HSE06 gives interstitial Y (Yᵢ) in YAlO₃ perovskite a transition level above valence band (+2/+1) of 5.27 eV, a transition level below conduction band (+2/+1) of 2.16 eV, a transition level above valence band (+1/0) of 6.49 eV and a transition level below conduction band (+1/0) of 0.94 eV. HSE06 predicts that a substitutional N impurity at the O site (N_O) in orthorhombic Bi₂SiO₅ [Cmc2₁] (site 4a at 0 0.48 0.7) has a transition level above valence band (+3/+2) of 0.11 eV, a transition level below conduction band (+3/+2) of 3.91 eV, a transition level above valence band (0/-1) of 1.32 eV and a transition level below conduction band (0/-1) of 2.70 eV. r2SCAN with HSE06 band edges predicts that a substitutional F impurity at the O site (F_O) in monoclinic PdSeO₄ [C2/c] (site 8f at 0.18 0.08 0.78) (remark: further charges may be stable) has a transition level above valence band (0/-1) of 1.53 eV and a transition level below conduction band (0/-1) of 1.78 eV. HSE06 gives P on S's site in stibnite Sb2S3 [Pnma] (site 4c at 0.38 0.25 0.56) a transition level above valence band (+3/+1) of 0.80 eV, a transition level above valence band (+1/-1) of 0.93 eV and a transition level below conduction band (+1/-1) of 0.91 eV. r²SCAN gives a substitutional Sn impurity at the Ta site (Sn_Ta) in non-crystalline tantalum-oxygen (28.6 at.% Ta and 71.4 at.% O) (mean over sites) (remark: the same calculation in HSE06 failed its lab check; a learned potential made the glass) a transition level above valence band (0/-1) of 0.41 eV, a transition level above valence band (-1/-2) of 3.86 eV, a transition level above valence band (-2/-3) of 2.45 eV and a transition level above valence band (-1/-3) of 3.15 eV. r2SCAN with HSE06 band edges predicts that a missing Na atom (V_Na) in orthorhombic RbNa₂BO₃ [Pmmn] (remark: further charges may be stable) has a transition level above valence band (0/-1) of 1.40 eV and a transition level below conduction band (0/-1) of 3.45 eV. HSE06 predicts that a substitutional Fe impurity at the In site (Fe_In) in tetragonal ordered In₀.₅Al₀.₅Sb [I4̄2d] has a transition level above valence band (0/-1) of 0.19 eV and a transition level below conduction band (0/-1) of 1.14 eV. DD-RSH-CAM predicts that a missing O atom (V_O) in orthorhombic CsOH·2H₂O [Pca2₁] (site 4a at 0.2 0.19 0.69) (remark: further charges may be stable) has a transition level above valence band (+2/0) of 6.07 eV and a transition level below conduction band (+2/0) of 3.35 eV.